First-principles data

Compound  Space group  Theory  Unit-cell volume (hexagonal axes) [Å³]  Number of formula units Z
TaNb3S8  R3m  HSE06+D3(BJ)  655.2  3